Crystal  Space group  Method  Direction-averaged ρλ [10⁻¹⁶ Ω m²]  (ρλ)_ab [10⁻¹⁶ Ω m²]  ρλ figure of merit for c-axis transport [10⁻¹⁶ Ω m²]  Poisson's ratio from the Hill-averaged bulk and shear moduli  Polycrystalline longitudinal elastic wave velocity vl [km/s]  Transverse sound velocity vt of the polycrystalline aggregate [km/s]
AuMo2C  R3m  PBEsol  9.330  8.379  12.07  0.345  5.254  2.555